Computed values

1. Pb3SeZr5 (P6_3/mcm, #193), (11-22)-oriented surface, Pb-terminated, with 2 Zr beneath: DFT-r2SCAN work function Φ 3.89 eV
2. C10H18N2O8Zn (P2_1/c, #14), hydrogen-site vacancy, 4e site (0.16, 0.24, 0.94): r2SCAN+rVV10 with HSE06 band edges unpaired electron count at charge +1 0.00, unpaired electron count at charge 0 1, unpaired electron count at charge -1 0.00
3. Mo2O3 (R-3c, #167), absolute temperature 600 K: r2SCAN+U lattice thermal conductivity 13 W m-1 K-1, isotopically pure κ_ph 13 W m-1 K-1, lattice thermal conductivity of a polycrystal with 100 nm grains 8.4 W m-1 K-1, lattice component of thermal diffusivity 4.1 mm²/s, volumetric heat capacity at constant volume 3.20 MJ/(m³ K), anharmonic phonon linewidth as a percentage of phonon frequency (weighted by heat capacity) 1.9
4. C4H12Cu2F4N2O4 (C2/c, #15): r2SCAN+rVV10 shifted to the HSE06 gap long-wavelength limit of the optical refractive index n_∞ 1.56, electronic contribution to the dielectric constant 2.43, n at 589 nm 1.57, long-wavelength birefringence 0.036, double refraction for 589 nm light 0.037, Abbe's number 52
5. Rb2S4TiZn (Fddd, #70): r2SCAN+rVV10 shifted to the HSE06 gap direct absorption onset at α = 1 μm⁻¹ 3.68 eV, calculated absorption onset relative to the band gap 0.22 eV, direct absorption onset at α = 10 μm⁻¹ 3.93 eV, direct absorption coefficient at 589 nm 0.00 per μm, ideal solar cell efficiency for a 0.5 μm thick absorber with direct absorption only 0.8 %
6. CaGe4O12Y2 (Cmme, #67): DFT-r2SCAN per-axis rms displacement of Ca atoms from equilibrium at 0 K 0.051 Å, per-axis rms displacement of Y atoms from equilibrium at 0 K 0.037 Å, per-axis rms displacement of Ge atoms from equilibrium at 0 K 0.035 Å, per-axis rms displacement of O atoms from equilibrium at 0 K 0.057 Å
7. Al4NAs3 (Pmm2), on the lattice of Ga4NAs3: DFT-r2SCAN (remark: without LO-TO splitting) highest Γ-point phonon frequency 619 1/cm
8. La2Au4GeSi3 (P-4m2), (001) surface, ending in half a plane of Au over Si: DFT-r2SCAN work function Φ 4.56 eV